DFT results

DFT (PBEsol) gives Cu3ZrS4 (P-43m) an energy of formation of -0.60 eV per atom.

RS-DDH gives Mg2CaS3 (P-3m1) a computed band gap of 4.12 eV.